Simulation summary

- monoclinic C5H6OS [P2_1/c]: DFT-HSE06 calculated least direct gap 4.58 eV, calculated band gap with spin-orbit coupling 4.56 eV
- PaNiRh2 [P4/mmm]: DFT-r2SCAN states at the Fermi level 0.70 per eV per atom
- tetragonal Ca2N2Ni [I4/mmm]: GW (G0W0 from r2SCAN) calculated band gap 1.84 eV
- Mg2TeSe [R3m], Si on Se's site: r2SCAN+rVV10, against HSE06's band edges defect's donor level, below the conduction-band bottom 1.79 eV, defect's acceptor level, above the valence-band top 1.18 eV, defect's deepest level, from the nearer band edge 1.18 eV, peak of the defect's emission 0.06 eV, defect's classical barrier to capture 0.00 eV
- Mn3RhAs4 [P2/m]: DFT-r2SCAN electrons per atom (filled shells, Mn 3d) 5.5, band centre from the Fermi level (filled shells, Mn 3d) -3.57 eV, electrons per atom (filled shells, Rh 4d) 8.3, band centre from the Fermi level (filled shells, Rh 4d) -3.17 eV, electrons per atom (filled shells, As 4s) 1.7, band centre from the Fermi level (filled shells, As 4s) -11.60 eV
- orthorhombic Ca3CuGe2 [Pnma]: DFT-r2SCAN resistivity times mean free path along worst axis 73.4 ×10⁻¹⁶ Ω m²
- orthorhombic FeGeOSe [P2_12_12_1]: DFT-r2SCAN Neel temperature 193 K, mean field temperature 320 K, Curie Weiss temperature -426 K, magnon bandwidth 46 meV, fastest magnon speed 19 km/s, slowest magnon speed 11 km/s
- (114) tetragonal Bi3In4Pb surface [I4/mcm]: r2SCAN+rVV10 work function 4.17 eV
- LuZr on top of amorphous silica: r2SCAN with HSE06 band edges (remark: a learned potential made the glass; doubtful) hole barrier 5.908 eV
- orthorhombic CoO6PdRh2 [Cmmm]: r2SCAN+U interband ε2 (3 eV) 8.0, interband ε2 (5 eV) 7.6
- CdZnSeTe [P3m1], -3% biaxial strain in the (0001) plane: Stillinger-Weber (force field) energy relative to the unstrained cell 17.09 meV/atom, mean in-plane stress, positive in tension -3.577 GPa
- ScMg2In [P4/mmm]: DFT-r2SCAN interband ε2 (0.5 eV) 31, interband ε2 (0.75 eV) 22, interband ε2 (1 eV) 19, interband ε2 (1.25 eV) 18, interband ε2 (1.5 eV) 16, interband ε2 (2 eV) 17
- monoclinic ordered PtSi0.75Ge0.25 [Pm], -1% axial strain in the [001] direction: DFT-r2SCAN lowest optical phonon at the zone centre (negative if imaginary) -26.83 cm⁻¹
- MgZn3S4 [P-43m], Al on Zn's site: DFT-HSE06 transition level above valence band (+1/0) 3.52 eV, transition level below conduction band (+1/0) 0.05 eV
- orthorhombic AuSeSrTe2Y [Cmcm]: r2SCAN+rVV10 volume 28.1 Å³/atom
- LiGaI3 [P21/m]: r2SCAN+rVV10 hole mass (at 12° from [10−1]) 1.6 m_e, hole mass (at 21° from [101]) 3.5 m_e, hole mass (along b) 4.5 m_e
- trigonal CaGa2Ir2Mg [P-3m1]: DFT-r2SCAN quadrupole coupling size (Mg) 7.98 MHz, highest NQR line (Mg) 2.40 MHz, field gradient Vzz (Ga) 6.70 ×10²¹ V/m², field gradient's asymmetry (Ga) 0.00, quadrupole coupling size (Ga) 27.7 MHz, highest NQR line (Ga) 13.9 MHz
- Hf2TiO5 [P1]: r2SCAN+U calculated band gap 0.77 eV
- Pb0.5Ba0.5TiO3/potassium metaantimonate heterostructure, coherently strained to (001)-oriented SrTiO3: a dielectric-dependent hybrid with spin–orbit coupling (remark: this method failed a lab check: barrier for electrons) electron barrier from the first layer into the second -2.552 eV
- CsLiTiF6 [P312]: HSE06+BSE binding energy of the lowest direct exciton 3.744 eV, energy of the lowest bright exciton 4.186 eV, refractive index at 589 nm with excitons 1.589
- Tl3Ce2PaS6 [C2/m]: r2SCAN+rVV10 magnetisation 0.14 T, spin polarisation at Fermi level 100 %
- hexagonal Cu2Ta [P6/mmm]: MACE-MPA-0 (machine-learned potential) energy of formation 0.04 eV/atom
- hexagonal CGe3Nd5 [P6_3/mcm]: DFT-r2SCAN mean Bader basin volume (Nd) 21.7 Å³, mean Bader basin volume (Ge) 34.3 Å³, mean Bader basin volume (C) 18.2 Å³
- tetragonal CdLa3Y2 [P4/mmm]: DFT-r2SCAN lowest optical phonon at the zone centre (negative if imaginary) 42.43 cm⁻¹
- orthorhombic In2Mn3Ti6Tl [Cmmm]: BEEF-vdW volume 16.5 Å³/atom
- monoclinic AsCdPSn [Cc]: DFT-HSE06 calculated least direct gap 0.67 eV
- orthorhombic Ca3MnN4 [Pnma]: DFT-HSE06 sizes of the largest moments within atomic spheres (Mn) 0.89 μB
- orthorhombic La3MgN [Pmmm], ε_biax = -3% in the (010) plane, all other strains zero: DFT-HSE06 calculated band gap 0.00 eV
- Cu2HgSnTe4 [I-42m]: r2SCAN+rVV10 interband ε2 (0.5 eV) 4.5, interband ε2 (0.75 eV) 5.5, interband ε2 (1 eV) 7.7, interband ε2 (1.25 eV) 14, interband ε2 (1.5 eV) 9.8, interband ε2 (2 eV) 8.2
- tetragonal BaKO4Sb [I4mm]: DFT-r2SCAN mean electron mass 0.56 m_e
- monoclinic CrSb2Te6Tl3 [C2/m], 121Sb Mössbauer spectrum: r2SCAN+rVV10 isomer shift against InSb (Sb) -6.51 mm/s, quadrupole coupling (Sb) -0.30 mm/s, field gradient Vzz (Sb) 0.69 ×10²¹ V/m², field gradient's asymmetry (Sb) 0.42
- I4/m Zr5Te4(110) on Pnma GdGaO3(001): r2SCAN+rVV10 with HSE06 band edges (remark: this method failed a lab check: a barrier's change between two metals on one substrate; 4f levels left out) electron barrier 1.64 eV, hole barrier 4.18 eV